Computed values

| formula | space group | theory | remark | result | measured |
|---|---|---|---|---|---|
| FeBP metallic glass (atomic ratio Fe:B:P = 70:24:6) | - | r²SCAN | a learned potential made the glass | vibrational entropy at 300 K 2.78 k_B per atom; zero-point energy 53.4 meV/atom | - |
| Zr3Fe2Zn3 | P-62m | r²SCAN | - | energy above hull 157 meV/atom; cohesive energy 3.99 eV/atom; states at Fermi level 0.68 per eV per atom; unenhanced Sommerfeld coefficient 12.72 mJ/(mol K²); density 7.06 g/cm³ | - |
| LiMg2MnO4 | I-4m2 | r2SCAN+U | - | energy above hull 44 meV/atom; states at Fermi level 0.06 per eV per atom; unenhanced Sommerfeld coefficient 1.20 mJ/(mol K²); density 4.02 g/cm³ | - |
| AlSb (aluminum antimonide) | P4₂/mnm, #136 | r2SCAN+rVV10 | - | isochoric heat capacity (50 K) 15.6 J/(mol K); isochoric heat capacity (100 K) 28.0 J/(mol K); isochoric heat capacity (200 K) 41.0 J/(mol K); isochoric heat capacity (298 K) 45.4 J/(mol K); isochoric heat capacity (600 K) 48.8 J/(mol K); isochoric heat capacity (1000 K) 49.4 J/(mol K) | AlSb (F-43m): heat capacity 10.92 cal/(mol K) (273.15 K) |
| Co2TeSeBr2 | Pmm2 | r2SCAN+rVV10 | - | energy above hull 139 meV/atom; cohesive energy 3.34 eV/atom; states at Fermi level 0.16 per eV per atom; unenhanced Sommerfeld coefficient 2.28 mJ/(mol K²); density 6.08 g/cm³; formation energy with spin-orbit coupling -0.311 eV/atom | - |
| ScAg₃Sb₃Se₈ | R3̄m, #166 | r²SCAN | - | energy above hull 20 meV/atom; cohesive energy 3.20 eV/atom; states at Fermi level 0.25 per eV per atom; unenhanced Sommerfeld coefficient 9.0 mJ/(mol K²); density 6.20 g/cm³; formation energy with spin-orbit coupling -0.496 eV/atom | - |
| a-GaTeSeS (atomic ratio Ga:Te:Se:S = 22:21:27:30) | - | r2SCAN+rVV10 | a learned potential made the glass | vibrational entropy at 300 K 4.61 k_B per atom; zero-point energy 30.8 meV/atom | - |
| Y-Zn-Ga compound Y₃Zn₄Ga₂ | C2/m, #12 | r²SCAN | - | energy above hull 19 meV/atom; cohesive energy 3.24 eV/atom; states at Fermi level 0.57 per eV per atom; unenhanced Sommerfeld coefficient 11.97 mJ/(mol K²); density 6.14 g/cm³ | - |
| Ta2RuAu | I4/mmm | r²SCAN | - | energy above hull 91 meV/atom; cohesive energy 6.60 eV/atom; states at Fermi level 0.68 per eV per atom; unenhanced Sommerfeld coefficient 6.36 mJ/(mol K²); density 16.83 g/cm³; formation energy with spin-orbit coupling -0.226 eV/atom | - |
| Ag-In-Ga compound AgIn₃Ga | Cmce, #64 | r²SCAN | - | energy above hull 75 meV/atom; cohesive energy 2.55 eV/atom; states at Fermi level 0.38 per eV per atom; unenhanced Sommerfeld coefficient 4.45 mJ/(mol K²); density 7.52 g/cm³ | - |
| Rh₄Pt₄Sb (rhodium platinum antimonide) | I4/mmm, #139 | r²SCAN | - | energy above hull 37 meV/atom; cohesive energy 5.33 eV/atom; states at Fermi level 0.96 per eV per atom; unenhanced Sommerfeld coefficient 20.43 mJ/(mol K²); density 16.15 g/cm³; formation energy with spin-orbit coupling -0.103 eV/atom | - |
| La₂CoMnO₆ (lanthanum cobalt manganese oxide) | P2₁/c, #14 | r2SCAN+U | - | vibrational entropy (50 K) 14 J/(mol K); vibrational entropy (100 K) 52 J/(mol K); vibrational entropy (200 K) 138 J/(mol K); vibrational entropy (298 K) 211 J/(mol K); vibrational entropy (600 K) 366 J/(mol K); vibrational entropy (1000 K) 488 J/(mol K) | - |
| Zr₂Ti₂C₃ (zirconium titanium carbide) | C2/m, #12 | PBEsol+DMFT | - | electronic heat capacity coefficient γ 7.322 mJ/(mol K²) | - |
| Ca₃Mo₂O₇ (calcium molybdenum oxide) | I4/mmm, #139 | PBEsol+DMFT | - | electronic heat capacity coefficient γ 19.33 mJ/(mol K²) | - |
| La-Co-Pt compound La₈Co₃Pt | P1, #1 | r²SCAN | - | energy above hull 88 meV/atom; cohesive energy 4.46 eV/atom; states at Fermi level 0.74 per eV per atom; unenhanced Sommerfeld coefficient 20.9 mJ/(mol K²); density 7.20 g/cm³; formation energy with spin-orbit coupling -0.186 eV/atom | - |
| CuPd₅Se₈ (copper palladium selenide) | F4̄3m, #216 | r²SCAN | - | energy above hull 21 meV/atom; cohesive energy 3.50 eV/atom; states at Fermi level 0.50 per eV per atom; unenhanced Sommerfeld coefficient 16.4 mJ/(mol K²); density 7.03 g/cm³ | - |
| La₂Zn₃P₄ (lanthanum zinc phosphide) | Pmn2₁, #31 | PET-MAD, harmonic, on a structure that the potential relaxed and DFT didn't | - | ratio of the lowest phonon gap's upper edge to its lower (1 if there is no gap) by a learned potential 1.03; zero-point energy by a learned potential 33.0 meV per atom; vibrational entropy at 298 K by a learned potential 300.6 J/(mol K) | - |
| V₄C₃ (vanadium carbide) | Cmmm, #65 | PBEsol+DMFT at 600 K with a fixed double counting | - | magnetic ions' share of the states at the poorer edge of the gap by DMFT, taken as 0 if there is no gap or a wide band sets it 0.00 %; electronic heat capacity coefficient by DMFT 13.65 mJ/(mol K²) | - |
| Nb₃CuC (niobium copper carbide) | Cmcm, #63 | r²SCAN | - | cohesive energy 6.46 eV/atom; states at Fermi level 0.81 per eV per atom; unenhanced Sommerfeld coefficient 9.55 mJ/(mol K²); density 8.12 g/cm³ | - |
| CrB-type YGe | Cmcm, #63 | r2SCAN, quasi-harmonic to first order, at constant pressure, with the electrons' part, if any | - | heat capacity at constant pressure at 300 K by r2SCAN 49.2 J/(mol K) | - |
| Ni3GeSe4 | Fmm2 | PBEsol+DMFT | - | electronic heat capacity coefficient γ 21.096 mJ/(mol K²) | - |
| ordered Mg₀.₅Cd₀.₅Te | R3m, #160 | r2SCAN+rVV10 | - | volume at 300 K 34.17 Å³/atom; density at 300 K 4.76 g/cm³; static bulk modulus 40 GPa; bulk modulus at 0 K 40 GPa; bulk modulus at 300 K 40 GPa; heat capacity at constant pressure at 300 K 47.8 J/(mol K) | - |
| Mg₂Ni₂Ta₂O₉ (magnesium nickel tantalum oxide) | P3̄c1, #165 | r2SCAN+U | - | isochoric heat capacity (50 K) 30 J/(mol K); isochoric heat capacity (100 K) 100 J/(mol K); isochoric heat capacity (200 K) 218 J/(mol K); isochoric heat capacity (298 K) 280 J/(mol K); isochoric heat capacity (600 K) 345 J/(mol K); isochoric heat capacity (1000 K) 363 J/(mol K) | - |
| GdCuO₃ (gadolinium copper oxide) | R3̄c, #167 | r²SCAN | - | isochoric heat capacity (50 K) 20.0 J/(mol K); isochoric heat capacity (100 K) 45.5 J/(mol K); isochoric heat capacity (200 K) 82.0 J/(mol K); isochoric heat capacity (298 K) 100.0 J/(mol K); isochoric heat capacity (600 K) 117.5 J/(mol K); isochoric heat capacity (1000 K) 122.0 J/(mol K) | - |